Simulation summary

| Compound | Space group | Case | Theory | Remark | Formation energy with the Fermi level at midgap [eV] |
|---|---|---|---|---|---|
| rhombohedral SnPbTe2 | R3m | substitutional vanadium on the Sn site, at the defect's most favorable μ limit | r2SCAN+rVV10 with HSE06 band edges | - | 0.41 |
| BiSiTe3 | P-31m | Te vacancy, in the growth that favours it most | r2SCAN+rVV10 with HSE06 band edges | further charges may be stable | 1.60 |